DFT results

With r2SCANh, we obtain for HgZn₄Si₅As₁₀ (P1) a cell volume V of 874.0 Å³ and a number of atoms in the cell of 40.
With PBE, we obtain for Ag₂CO₃ (P6₃/mmc) a unit-cell volume (Z = 2) of 171.6 Å³.
Calculations on Te₄AsP₃Se₂ (Cm) with rVV10 yield a cell volume of 537.5 Å³ and a number of atoms in the cell of 20.
Calculations on YPtSn (P-62m) with r2SCAN yield a unit cell volume of 194.8 Å³ and a number of atoms in the cell of 9.
With PET-MAD-S 1.6+D3(BJ) (machine-learned potential), we obtain for Ga2SeS (P-6m2) a unit cell volume of 183.0 Å³, a number of formula units Z of 2 and a volume per atom of 22.87 Å³.
With r2SCAN+rVV10, we obtain for YHg₂Te₄ (R-3m) a unit cell volume (hexagonal axes, Z = 3) of 730.4 Å³.
With r2SCAN, we obtain for Ti6SiN4 (Cmcm) a unit-cell volume of 488.0 Å³ and a number of atoms in the cell of 44.
With r2SCAN, we obtain for Sr₂Sc₂O₅ (Pbcm) a volume of the conventional unit cell (Z = 8) of 1073 Å³.
Calculations on AuAlSe₂ (I-42d) with LDA yield a volume of the conventional unit cell of 373.2 Å³ and a number of formula units Z of 4.
Calculations on In₂Al₄As₅Bi (P3m1) with r2SCAN yield a cell volume V (12 atoms) of 313.0 Å³ and a volume per atom of 26.08 Å³.
Calculations on Ga₂Al₂Te₅S (Cm) with LDA (remark: doubtful: this method may have relaxed the cell to another structure than the given one) yield a unit cell volume of 533.9 Å³ and a number of formula units Z of 2.
Calculations on WCl₆ (R-3) with r2SCAN+rVV10 yield a cell volume (hexagonal axes, 21 atoms) of 520.7 Å³.
With r2SCANh, we obtain for zinc blende MgS a cell volume V (8 atoms) of 181.2 Å³.
With r2SCAN, we obtain for Cs₂CoO₃ (Cmce) a unit cell volume of 1038 Å³ and a number of atoms in the cell of 48.
Calculations on AcTlSe₂ (R-3m) with PBEsol yield a cell volume (hexagonal axes, 12 atoms) of 394.8 Å³.
Calculations on SbOCl (P4/nmm) with PBEsol yield a unit-cell volume (Z = 2) of 105.7 Å³ and a volume per atom of 17.62 Å³.